Simulation summary

| Compound | Symmetry | Theory | Remark | Maximum long-time d-shell magnetic moment in the paramagnetic phase [μB] | Maximum equal-time d-shell moment [μB] |
|---|---|---|---|---|---|
| Fe3Pt12Cu | P4/mmm | PBEsol+DMFT | not the ground state | 2.929 | 3.070 |